Calculated properties

crystal, symmetry, functional, cell volume V [Å³], number of formula units Z
cubic ZrHfPb2O6, Fm-3m, r2SCAN, 570.0, 4